Simulation summary

[vdW-DF3-opt2] rock-salt EuO: unit-cell volume = 125.4 Å³, number of formula units Z = 4
[vdW-DF3-opt1] Ag₂S₃SeSnZn [Cm]: unit-cell volume = 371.7 Å³, number of formula units Z = 2
[MACE-MPA-0 (machine-learned potential)] GaMgNiO₄ [Imma]: unit-cell volume (Z = 4) = 288.1 Å³, volume per atom = 10.29 Å³
[DFT-PBE] θ-NTa: unit-cell volume = 21.84 Å³, number of formula units Z = 1
[rev-vdW-DF2] BaInPdZn₂ [I4mm]: unit-cell volume = 236.7 Å³, number of formula units Z = 2, volume per atom = 23.67 Å³
[DFT-r2SCAN] C₄ScTa₃WZr [R3m]: unit-cell volume (hexagonal axes) = 394.2 Å³, number of atoms in the cell = 30
[mBEEF] La₂PdRu [P4/mmm]: unit-cell volume = 92.41 Å³, number of formula units Z = 1
[DFT-r2SCAN] Fe₂HfSi₂ [Pbcm]: unit-cell volume (Z = 4) = 263.0 Å³